Q: What does r2SCAN meta-GGA give for orthorhombic Pt5Rh6Co (Immm)?
A: The hull distance is 21 meV atom⁻¹, the cohesion energy is 5.52 eV atom⁻¹, the total DOS at the Fermi energy is 1.19 per eV per atom, the band value of the electronic specific heat coefficient is 33.7 mJ/(mol K²), the density ρ is 16.04 g/cm3 and the formation energy per atom including spin-orbit coupling is -0.043 eV atom⁻¹.

Q: What does r2SCAN meta-GGA give for Mg5Ag4 (P63/mcm)?
A: The hull distance is 37 meV atom⁻¹, the cohesion energy is 2.38 eV atom⁻¹, the total DOS at the Fermi energy is 0.23 per eV per atom, the band value of the electronic specific heat coefficient is 4.86 mJ/(mol K²) and the density ρ is 5.45 g/cm3.

Q: What does r2SCAN meta-GGA give for CuCoRhS4 (P4122)?
A: The hull distance is 4 meV atom⁻¹, the cohesion energy is 4.24 eV atom⁻¹, the total DOS at the Fermi energy is 0.61 per eV per atom, the band value of the electronic specific heat coefficient is 10.08 mJ/(mol K²) and the density ρ is 5.27 g/cm3.

Q: What does r2SCAN+rVV10 give for orthorhombic Ga2Y5Sb2 (Cmce)?
A: The hull distance is 0.0 meV atom⁻¹, the cohesion energy is 4.73 eV atom⁻¹, the total DOS at the Fermi energy is 0.34 per eV per atom, the band value of the electronic specific heat coefficient is 7.29 mJ/(mol K²), the density ρ is 5.76 g/cm3 and the formation energy per atom including spin-orbit coupling is -1.025 eV atom⁻¹.

Q: What does r2SCAN meta-GGA give for hexagonal SnAlCa (P63/mmc)?
A: The hull distance is 11 meV atom⁻¹, the cohesion energy is 3.47 eV atom⁻¹, the total DOS at the Fermi energy is 0.11 per eV per atom, the band value of the electronic specific heat coefficient is 0.78 mJ/(mol K²), the density ρ is 3.96 g/cm3 and the formation energy per atom including spin-orbit coupling is -0.493 eV atom⁻¹.

Task: estimate the r2SCAN meta-GGA result for tetragonal Ir2Hf (I41/amd).
Answer: hull distance 0.0 meV atom⁻¹, cohesion energy 7.79 eV atom⁻¹, total DOS at the Fermi energy 0.54 per eV per atom, band value of the electronic specific heat coefficient 3.81 mJ/(mol K²), density ρ 19.52 g/cm3 and formation energy per atom including spin-orbit coupling -0.916 eV atom⁻¹

Q: What does r2SCAN meta-GGA give for monoclinic Zn2AuBa8 (C2/m)?
A: The hull distance is 38 meV atom⁻¹, the cohesion energy is 2.26 eV atom⁻¹, the total DOS at the Fermi energy is 0.84 per eV per atom, the band value of the electronic specific heat coefficient is 21.9 mJ/(mol K²), the density ρ is 4.20 g/cm3 and the formation energy per atom including spin-orbit coupling is -0.201 eV atom⁻¹.

Q: What does r2SCAN meta-GGA give for Sc2Mn4Fe3C3 (C2/c)?
A: The hull distance is 68 meV atom⁻¹, the cohesion energy is 5.01 eV atom⁻¹, the total DOS at the Fermi energy is 0.46 per eV per atom, the band value of the electronic specific heat coefficient is 13.1 mJ/(mol K²) and the density ρ is 6.05 g/cm3.